Calculated properties

Crystal & Symmetry & System & experiment & Functional & Result \\
\hline
CsZnTiCl$_6$ & C2 & - & - & r2SCAN+U+rVV10 & mean Bader charge (Cs) 0.90 e; mean Bader charge (Zn) 1.24 e; mean Bader charge (Ti) 1.94 e; mean Bader charge (Cl) -0.68 e \\
La$_3$Ni$_2$Rh$_2$Ge$_4$ & Immm & - & - & r²SCAN & field gradient Vzz (Rh) 1.30 ×10²¹ V/m²; field gradient's asymmetry (Rh) 0.15; field gradient Vzz (Ni) 5.99 ×10²¹ V/m²; field gradient's asymmetry (Ni) 0.58; quadrupole coupling size (Ni) 23.5 MHz; highest NQR line (Ni) 12.4 MHz \\
RhPd4 & R-3m & - & - & r²SCAN & magnetic moment 0.60 μB/atom \\
cobalt(III) chloride (CoCl$_3$) & R$\bar{3}$ & - & - & rev-vdW-DF2 & elastic constant C33 29.11 GPa; elastic constant C44 6.09 GPa; Poisson's ratio (Hill average) 0.263 \\
CaPa$_2$Se$_6$ & C2/m & - & - & r2SCAN+rVV10 & field gradient Vzz (Ca) 1.35 ×10²¹ V/m²; field gradient's asymmetry (Ca) 0.96; quadrupole coupling size (Ca) 1.34 MHz; highest NQR line (Ca) 0.258 MHz; field gradient Vzz (Pa) 5.55 ×10²¹ V/m²; field gradient's asymmetry (Pa) 0.42 \\
Sc$_4$Cu$_3$Ag & Pmmm & - & - & r²SCAN & nearest neighbours (Sc–Cu) 2.76 Å; nearest neighbours (Sc–Ag) 2.85 Å \\
NiAs-type aluminum phosphide & P6$_3$/mmc & - & AlP (cubic, F-43m): density = 2.4 g/cm³ (300 K) & HSE06 & density 3.03 g/cm³; energy above competing phases 293 meV/atom \\
Mg$_2$MnIBr$_5$ & Cm & - & - & r2SCAN+rVV10 & bulk modulus 20 GPa \\
La$_4$Ge$_5$Si$_2$ & P2/m & - & - & r²SCAN & field gradient Vzz (Si) -2.77 ×10²¹ V/m²; field gradient's asymmetry (Si) 0.35 \\
BaZrO$_3$(110) on top of tetragonal BaTiO$_3$(100) & - & - & - & r2SCAN+rVV10 with HSE06 band edges & valence offset (film less substrate) 0.0925 eV; conduction offset (film less substrate) 1.49 eV \\
RhPtZn4 & C2/m & - & - & r²SCAN & elastic constant (C11) 231 GPa; elastic constant (C12) 152 GPa; elastic constant (C13) 113 GPa; elastic constant (C22) 187 GPa; elastic constant (C23) 129 GPa; elastic constant (C33) 233 GPa \\
Ca$_6$Sn$_2$NF & Fm$\bar{3}$m & positive charge carriers (holes) & - & HSE06 with spin–orbit coupling & highest power factor over relaxation time (with a coefficient of at least 100 microvolt per K, 300 K) 4.3 ×10¹⁰ W/(m K² s); highest power factor over relaxation time (with a coefficient of at least 100 microvolt per K, 600 K) 14 ×10¹⁰ W/(m K² s); highest power factor over relaxation time (with a coefficient of at least 100 microvolt per K, 900 K) 36 ×10¹⁰ W/(m K² s) \\
HgZn$_2$Te$_3$ & Cm & Cm site ordering & - & Stillinger-Weber (force field) & volume 30.0 Å³/atom \\
Gd5As2O10F & P1 & - & - & r²SCAN & electron effective mass 4.70 m_e \\
ordered In$_{0.5}$Al$_{0.5}$Sb & R3m & - & - & r²SCAN & volume 32.2 Å³/atom \\
K$_3$Mg$_2$H$_7$ & I4/mmm & - & - & r²SCAN & energy above hull 0.0 meV/atom; cohesive energy 2.22 eV/atom; density 1.67 g/cm³ \\